Calculated properties

Ti2C (dititanium carbide) [Pbcn, no. 60] by PBEsol+DMFT => electronic heat capacity coefficient 5.703 mJ/(mol K²)
TaW4MoN6 [P-6m2, no. 187], (11-20)-plane biaxial strain: +3% by PBEsol+DMFT => electronic heat capacity coefficient 15.14 mJ/(mol K²)
TaTi2S2Se4 [Cm] by PBEsol+DMFT => electronic heat capacity coefficient 11.448 mJ/(mol K²)
CoGaGe [P4/nmm, no. 129], (001)-plane biaxial strain: -1.2% by PBEsol+DMFT => electronic heat capacity coefficient 5.022 mJ/(mol K²)
Mn3Fe5 [R-3m, no. 166], (11-20) slab, film 3.6 angstroms in thickness by PBEsol+DMFT (remark: not the ground state) => electronic heat capacity coefficient 127.36 mJ/(mol K²)
Fe2Se3 (diiron triselenide) [R-3, no. 148] by PBEsol+DMFT => electronic heat capacity coefficient 34.735 mJ/(mol K²)
LaCo2Zn2 [I4/mmm, no. 139], at the lattice parameters of LaPt2Zn2 by PBEsol+DMFT => electronic heat capacity coefficient 45.645 mJ/(mol K²)
Nb3In [P63/mmc] by PBEsol+DMFT => electronic heat capacity coefficient 12.552 mJ/(mol K²)
LaCo2B2 [I4/mmm, no. 139] by PBEsol+DMFT => electronic heat capacity coefficient 5.885 mJ/(mol K²)
CoCu6 [R-3m] by PBEsol+DMFT => electronic heat capacity coefficient 35.357 mJ/(mol K²)
T′-lanthanum copper oxide (La2CuO4) [I4/mmm, no. 139], (100)-plane biaxial strain: +1.6% by PBEsol+DMFT => electronic heat capacity coefficient 2.499 mJ/(mol K²)
Ni5Si [Pmmn, no. 59] by PBEsol+DMFT => electronic heat capacity coefficient 24.402 mJ/(mol K²)